formula, space group, theory, result
CrF3, R-3c, PBEsol+U, volume of the unit cell (hexagonal axes) 274.3 Å³; number of atoms in the cell 24
Sr2BiBr, R-3m, PBEsol+D3, volume of the unit cell (hexagonal axes) 419.3 Å³; number of formula units Z 3
Cs3Bi3S3TeSe2, Cm, MACE-MPA-0 (machine-learned potential), volume of the unit cell 829.1 Å³; number of formula units Z 2
SrCoSiO5, P-1, r2SCAN+U, volume of the unit cell 183.4 Å³; number of formula units Z 2; volume per atom 11.46 Å³
Cu2ZnGa, Pmmn, r2SCAN meta-GGA, volume of the unit cell (Z = 2) 102.3 Å³
Al2BSb3, I-4m2, PET-OMAD-S (machine-learned potential), volume of the unit cell 300.8 Å³; number of formula units Z 2
BaTh2N3F, Pnma, r2SCAN+rVV10, volume of the unit cell 502.0 Å³; number of formula units Z 4
CdAlSbTe, R3m, r2SCAN meta-GGA, volume of the unit cell (hexagonal axes) 384.1 Å³; number of atoms in the cell 12
Ge4O2SeTe, Pm, optB86b-vdW, volume of the unit cell 168.0 Å³; number of atoms in the cell 8
Ti2Bi, I4/mmm, PET-MAD-S 1.6 (machine-learned potential), volume of the unit cell 247.1 Å³; number of atoms in the cell 12
Rb2GeSb2, Ibam, r2SCAN+rVV10, volume of the unit cell 789.2 Å³; number of formula units Z 4
RhNiP, P4/nmm, DFT (PBEsol), volume of the unit cell 70.09 Å³; number of formula units Z 2
MgSc3B2O4, R3m, DFT (PBE), "volume of the unit cell (hexagonal axes, 30 atoms) 355.5 Å³"
YScTaNbO8, P2, r2SCAN meta-GGA, volume of the unit cell 146.0 Å³; number of formula units Z 1
Hg2CdTe2I2, I212121, r2SCAN+rVV10, volume of the unit cell (28 atoms) 999.9 Å³; volume per atom 35.71 Å³
Ga8Se7S, P3m1, PET-OMAD-S+D3(BJ) (machine-learned potential), volume of the unit cell 360.1 Å³; number of formula units Z 1; volume per atom 22.51 Å³
Ag2Li2RhO4, C2/m, DFT (PBEsol), volume of the unit cell (Z = 2) 203.0 Å³
CuIr2O6, P321, r2SCAN+U, volume of the unit cell 272.7 Å³; number of atoms in the cell 27
Al6P2AsSb3, P3m1, r2SCAN+rVV10, volume of the unit cell 300.1 Å³; number of formula units Z 1
CuCo2RhTe6, P-31m, r2SCAN+rVV10, volume of the unit cell (Z = 1) 214.9 Å³
Ni3In3Ga4, Im-3m, r2SCAN meta-GGA, volume of the unit cell 662.8 Å³; number of formula units Z 4
zircon-type YbVO4, -, BEEF-vdW, volume of the unit cell (24 atoms) 328.8 Å³
marcasite FeS2, Pnnm, DFT-LDA, volume of the unit cell 76.11 Å³; number of formula units Z 2; volume per atom 12.68 Å³
chalcopyrite CuAlS2, I-42d, r2SCAN+D3, volume of the unit cell (Z = 4) 289.3 Å³